DFT results

We ran r2SCAN meta-GGA on tetragonal Nb2Ni2Ir [P4/mbm, #127] and found that its Nb 4d orbital occupancy per atom is 4.3, its normalized first moment of the occupied Nb 4d projected density of states about E_F is -3.14 eV, its Ni 3d orbital occupancy per atom is 8.7, its normalized first moment of the occupied Ni 3d projected density of states about E_F is -2.87 eV, its Ir 5d orbital occupancy per atom is 7.9 and its normalized first moment of the occupied Ir 5d projected density of states about E_F is -3.30 eV.